Simulation summary

compound; functional; remark; static (relaxed-ion) inverse interfacial capacitance [m²/F]; relaxed-ion interfacial contribution to the equivalent oxide thickness [Å]
rhombohedral Ga₂O₃ (011̄2) deposited on hexagonal Ru (101̄1); r²SCAN+rVV10; "an idealized interface; this method failed its lab check"; -1.8; -0.6
cubic C (110) deposited on rutile RuO₂ (100), which rearranged; r²SCAN+rVV10; "an idealized interface; this method failed its lab check"; -4.0; -1.4
hexagonal BN (0001) deposited on hexagonal WC (112̄0); r²SCAN+rVV10; "an idealized interface; this method failed its lab check"; -3.5; -1.2
hexagonal Si₃N₄ (0001) deposited on ML GaSe; r²SCAN+rVV10; "an idealized interface; this method failed its lab check"; -3.0; -1.0
tetragonal MgF₂ (110) deposited on cubic VN (100); r²SCAN+rVV10; "an idealized interface; this method failed its lab check"; -0.4; -0.2